DFT results

When Ta2MnSi3 [P6_3/mmc] is calculated with r²SCAN, the shear modulus μ is 139 GPa, the E-modulus is 348 GPa, the lateral contraction ratio ν is 0.25, the crystallographic density Dx is 10.5 g/cm³, the modulus of hydrostatic compression is 228 GPa and the elastic anisotropy (universal index) is 0.11.
We ran r²SCAN on C_i diffusion in HfO2 (hafnium oxide) (polar orthorhombic, q = +4) (remark: this method missed its lab check) and found that its migration barrier along [0 0 1] is 0.84 eV.
We ran r²SCAN on RaRh2O6 [P-31m] and found that its formation enthalpy is -1.30 eV per atom.
When BaSr2Sb2 [P-3m1] is calculated with r²SCAN with spin–orbit coupling (remark: The undoped crystal's own electrons and holes change the coefficient by 10 μV/K or more up to 10¹⁸ per cm³ at 900 K, and the second set's often at heavier doping and lower temperature too. Those values hang on the gap, and on giving electrons and holes the same relaxation time. r2SCAN usually makes a gap too narrow. HSE06 gives these bands a gap of 1.58 eV), the Sa (undoped, 900 K) is -430 uV/K and the undoped thermopower at 900 K with ∇T along c is -292 uV/K.